- trigonal VIrI6 (space group P-31m): r2SCAN+U+rVV10 magnetic moment per formula unit 0.00 μB
- VTaO4 (space group P-4m2): hybrid DFT (HSE06) (remark: another spin order may be lower) magnetic moment per formula unit 2.00 μB
- tetragonal MnCuRbTe2 (space group I-4m2): HSE12s (remark: other calculations of this phase find no net moment) magnetic moment per formula unit 5.0 μB
- monoclinic MgNaBO3 (space group C2/c): r2SCAN+rVV10 magnetic moment per formula unit 0.00 μB
- orthorhombic Fe4TeSeO12 (space group Cmmm): RPBE (remark: another spin order may be lower) magnetic moment per formula unit 5.34 μB
- orthorhombic LuLa3Se6 (space group Pnnm): r2SCAN+rVV10 magnetic moment per formula unit 0.00 μB
- orthorhombic Cu5PdLa2 (space group Cmcm): DFT (r2SCAN) magnetic moment per formula unit 0.00 μB
- Cu2TcO3 (space group C2/m): r2SCAN+rVV10 magnetic moment per formula unit 0.00 μB
- NiRhAs (space group P4/nmm): DFT (r2SCAN) magnetic moment per formula unit 0.00 μB
- orthorhombic VBaO3Cl (space group Pnma): r2SCAN+rVV10 magnetic moment per formula unit 0.00 μB
- FeTi(BO3)2 (space group R-3): r2SCAN+U magnetic moment per formula unit 0.00 μB
- rhombohedral SmTlO2 (space group R-3m): DFT (r2SCAN) (remark: 4f moments left out) magnetic moment per formula unit 0.00 μB
- WNiP (space group P-62m): OFR2 magnetic moment per formula unit 0.00 μB
- KBaB3O6 (space group P6322): DFT (r2SCAN) magnetic moment per formula unit 0.00 μB
- LiAlTe2 (space group Pnma): r2SCAN+rVV10 magnetic moment per formula unit 0.00 μB
- thortveitite-type Sc2Ge2O7: r2SCAN+rVV10 magnetic moment per formula unit 0.00 μB
- triclinic Ti7LaBaRb31O32 (space group P1): r2SCANh magnetic moment per formula unit 0.00 μB
- cubic Cd15RaO16 (space group Im-3m): hybrid DFT (HSE06) magnetic moment per formula unit 0.00 μB
- tetragonal VAu2CuTe4 (space group P-42m): r2SCAN+rVV10 magnetic moment per formula unit 0.00 μB
- K2Mg3SiP4 (space group C222): hybrid DFT (HSE06) magnetic moment per formula unit 0.00 μB
- tetragonal ZnLuAsO (space group P4/nmm): hybrid DFT (HSE06) magnetic moment per formula unit 0.00 μB
- monoclinic AgAsS2 (space group C2/c): DFT (r2SCAN) magnetic moment per formula unit 0.00 μB
- rhombohedral ULa3Na3Te8 (space group R-3m): r2SCAN+rVV10 magnetic moment per formula unit 2.00 μB
- rhombohedral Cu2Li3Br6 (space group R-3m): r2SCAN+rVV10 magnetic moment per formula unit 1.00 μB
- Hf2FeIr (space group P4/mmm): DFT (LDA) magnetic moment per formula unit 0.70 μB
- full-Heusler FeCo2Si: TPSS magnetic moment per formula unit 5.60 μB
- triclinic K10SnP4O16 (space group P1): r2SCAN+rVV10 magnetic moment per formula unit 0.00 μB
- hexagonal PuCeH2Cl4 (space group P-6m2): r2SCAN+rVV10 magnetic moment per formula unit 0.00 μB
- DyNiSi (space group Pnma): DFT (r2SCAN) (remark: 4f moments left out) magnetic moment per formula unit 0.00 μB
- InBrF2 (space group Cmcm): r2SCAN+rVV10 magnetic moment per formula unit 0.00 μB
- ZnGaAsS (space group R3m): r2SCAN+rVV10 magnetic moment per formula unit 0.00 μB
- RbTi4TaO2N4 (space group P63/mmc): r2SCAN+rVV10 magnetic moment per formula unit 0.00 μB